{"compound": "GaAuTe2", "space_group": "R-3m", "method": "DFT-PBE", "conventional cell volume (hexagonal axes, Z = 3) [Å³]": 298.6}
{"compound": "PdTl2F3Br", "space_group": "Amm2", "method": "DFT (r2SCAN)", "conventional cell volume (14 atoms) [Å³]": 308.9}